{"formula": "tetragonal U2Ru2Sn", "sg": "#127", "xc": "r2SCAN meta-GGA", "density [g/cm³]": 13.10, "energy above competing phases [meV/atom]": 13, "cohesive energy [eV/atom]": 5.72, "states at Fermi level [per eV per atom]": 0.97}